Formula & Symmetry & Method & Remark & Result \\
\hline
La$_2$NiO$_4$ & Fmmm, No. 69 & GGA-PBEsol & - & unit cell volume 363.3 Å³; number of formula units Z 4 \\
MoNbN2 & P4/mmm & PET-MAD-S 1.6 (machine-learned potential) & - & unit cell volume 41.98 Å³; number of formula units Z 1; volume per atom 10.49 Å³ \\
Ti$_3$W$_3$Ge$_2$Si & P$\bar{6}$2m, No. 189 & r2SCAN-L & - & unit cell volume 139.6 Å³; number of atoms in the cell 9 \\
LuYMg$_6$ & P4/mmm, No. 123 & r²SCAN & - & unit cell volume 197.8 Å³; number of formula units Z 1 \\
Al$_2$S$_2$BrI & Pmm2, No. 25 & HSE06+D3 & - & unit cell volume 148.6 Å³; number of formula units Z 1; volume per atom 24.76 Å³ \\
Ti7Fe5Co & Cm & r²SCAN & doubtful & unit cell volume 366.0 Å³; number of formula units Z 2; volume per atom 14.08 Å³ \\
6R-TaS2 & R3m & r2SCAN+D3(BJ) & - & unit cell volume (hexagonal axes) 345.4 Å³; number of atoms in the cell 18; volume per atom 19.19 Å³ \\
CaLaGaPb & Amm2, No. 38 & vdW-DF3-opt1 & - & unit cell volume (Z = 2) 233.1 Å³ \\
CaAl$_2$Bi$_2$ & P6$_3$/mmc, No. 194 & DFT-LDA & - & unit cell volume (Z = 2) 292.6 Å³ \\
B1 magnesium telluride & - & GGA-PBE & - & unit cell volume 213.3 Å³; number of formula units Z 4 \\
Sb4SSeTe4 & Cm & r2SCAN+D3(BJ) & - & unit cell volume 602.6 Å³; number of formula units Z 2 \\
Fe2P-type CoNiP & - & r²SCAN & - & unit cell volume 94.86 Å³; number of formula units Z 3; volume per atom 10.54 Å³ \\
YReNi4 & F-43m & PET-OMat-S (machine-learned potential) & - & unit cell volume (24 atoms) 328.5 Å³; volume per atom 13.69 Å³ \\
Ag$_2$CoAl & P4/mmm, No. 123 & rev-vdW-DF2 & - & unit cell volume 59.54 Å³; number of atoms in the cell 4 \\
CdZn4S3Se2 & R3m & PET-OMAD-S (machine-learned potential) & - & unit cell volume (hexagonal axes, 30 atoms) 644.1 Å³ \\
AlSb & F-43m & GGA-PBE & - & unit cell volume 241.2 Å³; number of formula units Z 4; volume per atom 30.15 Å³ \\
AgTaWO$_6$ & R3, No. 146 & r2SCAN+rVV10 & - & unit cell volume (hexagonal axes, Z = 3) 344.0 Å³ \\
Ce$_3$Sn$_7$ & Cmmm, No. 65 & r²SCAN & - & unit cell volume (Z = 2) 549.6 Å³ \\
Hf$_2$Zr$_4$Si$_3$ & Amm2, No. 38 & PET-MAD-S 1.6 (machine-learned potential) & - & unit cell volume 351.7 Å³; number of formula units Z 2 \\
Tb$_5$Ru$_2$Te$_2$ & Cmce, No. 64 & r²SCAN & - & unit cell volume (36 atoms) 940.3 Å³; volume per atom 26.12 Å³ \\
TiCoSi & Pnma & r²SCAN & - & unit cell volume 153.6 Å³; number of atoms in the cell 12 \\
Hf$_2$C & P$\bar{3}$1m, No. 162 & r²SCAN & - & unit cell volume 145.4 Å³; number of formula units Z 3 \\
yttrium hypocarbide & P$\bar{3}$m1, No. 164 & r2SCAN+rVV10 & - & unit cell volume (Z = 1) 69.69 Å³ \\
CaCu$_2$Al & P6$_3$/mmc, No. 194 & PET-OMat-S (machine-learned potential) & - & unit cell volume (8 atoms) 155.3 Å³ \\